With r²SCAN, we obtain for Li2PbNpO6 (R3) an energy above the ground-state hull of 45 meV atom⁻¹, a cohesive energy per atom of 4.93 eV/atom, a crystal density of 7.66 g/cm³ and a DFT+SOC formation energy of -2.194 eV/atom.

With r2SCAN+rVV10, we obtain for Ba4Ge2Te5Se3 (P1) an energy above the ground-state hull of 14 meV atom⁻¹, a cohesive energy per atom of 4.08 eV/atom, a crystal density of 5.35 g/cm³ and a DFT+SOC formation energy of -1.390 eV/atom.

With r2SCAN+rVV10, we obtain for tetragonal BaSeS$_{2}$ (P$\bar{4}$2$_{1}$m) an energy above the ground-state hull of 0.0 meV atom⁻¹, a cohesive energy per atom of 4.08 eV/atom and a crystal density of 4.58 g/cm³.

With r²SCAN, we obtain for monoclinic SrSb$_{2}$B$_{4}$O$_{12}$ (C2/c) an energy above the ground-state hull of 0.0 meV atom⁻¹, a cohesive energy per atom of 5.79 eV/atom, a crystal density of 4.28 g/cm³ and a DFT+SOC formation energy of -2.326 eV/atom.

With r²SCAN, we obtain for kotoite (trimagnesium diborate) an energy above the ground-state hull of 0.0 meV atom⁻¹, a cohesive energy per atom of 6.03 eV/atom and a crystal density of 3.10 g/cm³. In the lab, it shows a density of 3.11 g/cm³ (kotoite).

With r2SCAN+rVV10, we obtain for triclinic cesium lanthanum cadmium chloride CsLaCd$_{2}$Cl$_{8}$ (P$\bar{1}$) an energy above the ground-state hull of 117 meV atom⁻¹, a cohesive energy per atom of 3.49 eV/atom and a crystal density of 3.54 g/cm³.

Calculations on orthorhombic copper cobalt oxide Cu$_{3}$Co$_{9}$O$_{16}$ (C222) with r2SCAN+U yield an energy above the ground-state hull of 17 meV atom⁻¹ and a crystal density of 6.25 g/cm³.

With r2SCAN+U, we obtain for trigonal zinc indium molybdenum fluoride ZnInMoF$_{6}$ (P312) an energy above the ground-state hull of 63 meV atom⁻¹ and a crystal density of 4.20 g/cm³.